Computed values

compound	symmetry	functional	net magnetic moment [μB/formula unit]
O3 Sr1 Ti1	R3m	HSE06	0.00
Ca1 Ga2 O8 Si2	P$\bar{1}$	r2SCAN+rVV10	0.00
B1 O8 P1 Zr2	I$\bar{4}$	r2SCAN	0.00
Nb3 Ti1	Fm$\bar{3}$m	r2SCAN	1.3